Simulation summary

We ran r2SCAN+rVV10 on the orthorhombic AuSn4(110)/hexagonal Ru(0001) interface and found that its work of separation is 3.01 J/m², its shortest distance across is 2.57 Å and its contact potential is -0.79 eV. We ran r2SCAN+rVV10 on the cubic BaNbO3(100)/C49 ZrSi2(010) interface and found that its work of separation is 2.46 J/m² and its shortest distance across is 2.17 Å.